First-principles data

Task: estimate the r²SCAN result for Li1 Na1 S4 Sc2 (P3m1) (1/1 superlattice).
Answer: strong-absorption onset (α = 10 μm⁻¹) 2.864 eV, optical reflectivity at a wavelength of 589 nm 22.43 %, index of refraction at 589 nm 2.800, extinction coefficient at 589 nm 0.000, index of refraction at 193 nm 1.764 and extinction coefficient at 193 nm 1.675

Task: estimate the r2SCAN+D3(BJ) result for Hf2 S4 Se2 Sn1 (P3m1).
Answer: strong-absorption onset (α = 10 μm⁻¹) 2.153 eV, optical reflectivity at a wavelength of 589 nm 33.58 %, index of refraction at 589 nm 3.712, index of refraction at 193 nm 2.569 and extinction coefficient at 193 nm 1.856

Q: What does DFT-LDA give for Ag1 Se8 Y5 (I$\bar{4}$) (+3.38% [001]/[100] shear strain)?
A: The strong-absorption onset (α = 10 μm⁻¹) is 2.050 eV, the optical reflectivity at a wavelength of 589 nm is 39.12 %, the index of refraction at 589 nm is 4.267, the extinction coefficient at 589 nm is 0.543, the index of refraction at 193 nm is 1.579 and the extinction coefficient at 193 nm is 2.177.

Q: What does GGA-PBEsol give for GeZrF6 (Cmme)?
A: The strong-absorption onset (α = 10 μm⁻¹) is 5.307 eV, the optical reflectivity at a wavelength of 589 nm is 8.424 %, the index of refraction at 589 nm is 1.818, the extinction coefficient at 589 nm is 0.000, the index of refraction at 193 nm is 1.802 and the extinction coefficient at 193 nm is 0.546.

Task: estimate the HSE result for Ge1 O8 Sn3 (Immm) (biaxially strained by -0.8% in the (001) plane).
Answer: strong-absorption onset (α = 10 μm⁻¹) 5.316 eV, optical reflectivity at a wavelength of 589 nm 9.347 %, index of refraction at 589 nm 1.881, extinction coefficient at 589 nm 0.000, index of refraction at 193 nm 2.086 and extinction coefficient at 193 nm 0.236

Q: What does HSE give for Br6 K2 Li1 Sc1 (P4/mbm)?
A: The strong-absorption onset (α = 10 μm⁻¹) is 4.130 eV, the optical reflectivity at a wavelength of 589 nm is 9.179 %, the index of refraction at 589 nm is 1.869, the extinction coefficient at 589 nm is 0.000, the index of refraction at 193 nm is 1.928 and the extinction coefficient at 193 nm is 0.391.

Q: What does r2SCAN+D3(BJ) give for Pd2 S6 Sn1 (C2/m) (with the lattice vectors of Pd$_{2}$GeS$_{6}$)?
A: The strong-absorption onset (α = 10 μm⁻¹) is 1.488 eV, the optical reflectivity at a wavelength of 589 nm is 51.08 %, the index of refraction at 589 nm is 4.333, the extinction coefficient at 589 nm is 2.643, the index of refraction at 193 nm is 1.802 and the extinction coefficient at 193 nm is 1.098.

Q: What does DFT-LDA give for Ba2 Se2 Te1 (I4/mmm)?
A: The strong-absorption onset (α = 10 μm⁻¹) is 2.064 eV, the optical reflectivity at a wavelength of 589 nm is 33.67 %, the index of refraction at 589 nm is 3.690, the extinction coefficient at 589 nm is 0.505, the index of refraction at 193 nm is 1.487 and the extinction coefficient at 193 nm is 1.718.

Q: What does evGW0@r2SCAN give for In2 Mg1 O6 Sn1 (P$\bar{3}$m1)?
A: The strong-absorption onset (α = 10 μm⁻¹) is 3.579 eV, the optical reflectivity at a wavelength of 589 nm is 12.17 %, the index of refraction at 589 nm is 2.056, the extinction coefficient at 589 nm is 0.155, the index of refraction at 193 nm is 1.956 and the extinction coefficient at 193 nm is 0.536.

Q: What does SOGGA give for Mg2 Nb2 O7 (C2/m)?
A: The strong-absorption onset (α = 10 μm⁻¹) is 4.013 eV, the optical reflectivity at a wavelength of 589 nm is 13.35 %, the index of refraction at 589 nm is 2.152, the extinction coefficient at 589 nm is 0.000, the index of refraction at 193 nm is 2.450 and the extinction coefficient at 193 nm is 0.803.

Task: estimate the HLE16 result for Pb1 S1 Se1 (P2$_{1}$2$_{1}$2) (2/2 superlattice).
Answer: strong-absorption onset (α = 10 μm⁻¹) 1.971 eV, optical reflectivity at a wavelength of 589 nm 26.05 %, index of refraction at 589 nm 2.949, extinction coefficient at 589 nm 0.598, index of refraction at 193 nm 1.220 and extinction coefficient at 193 nm 1.480

Task: estimate the r²SCAN result for Ag2 Cd1 Sn1 Te4 (I$\bar{4}$2m) (under uniaxial strain of -2% in the [001] direction).
Answer: strong-absorption onset (α = 10 μm⁻¹) 1.166 eV, optical reflectivity at a wavelength of 589 nm 25.04 %, index of refraction at 589 nm 2.812, extinction coefficient at 589 nm 0.688, index of refraction at 193 nm 1.494 and extinction coefficient at 193 nm 2.095

Task: estimate the r2SCAN+rVV10 result for epsilon-MoO$_{3}$ (biaxially strained by -0.5% in the (001) plane).
Answer: strong-absorption onset (α = 10 μm⁻¹) 3.379 eV, optical reflectivity at a wavelength of 589 nm 20.59 %, index of refraction at 589 nm 2.662, extinction coefficient at 589 nm 0.000, index of refraction at 193 nm 1.573 and extinction coefficient at 193 nm 1.320
Experiment gives unstrained MoO3 (Pnma) a refractive index of 2.3.

Task: estimate the HSE result for Cl2 I1 Li1 (P6$_{3}$/mmc) (at p = 2 GPa).
Answer: strong-absorption onset (α = 10 μm⁻¹) 4.385 eV, optical reflectivity at a wavelength of 589 nm 12.12 %, index of refraction at 589 nm 2.068, extinction coefficient at 589 nm 0.005, index of refraction at 193 nm 1.131 and extinction coefficient at 193 nm 1.123

Q: What does GGA-PBEsol give for Ba1 F6 Te1 (C2)?
A: The strong-absorption onset (α = 10 μm⁻¹) is 4.605 eV, the optical reflectivity at a wavelength of 589 nm is 7.116 %, the index of refraction at 589 nm is 1.728, the extinction coefficient at 589 nm is 0.000 and the index of refraction at 193 nm is 1.846.

Task: estimate the GGA-PBEsol result for O6 Sn1 Y2 Zn1 (C2/m) (at p = 5 GPa).
Answer: strong-absorption onset (α = 10 μm⁻¹) 4.508 eV, optical reflectivity at a wavelength of 589 nm 14.51 %, index of refraction at 589 nm 2.231, extinction coefficient at 589 nm 0.000, index of refraction at 193 nm 2.728 and extinction coefficient at 193 nm 1.026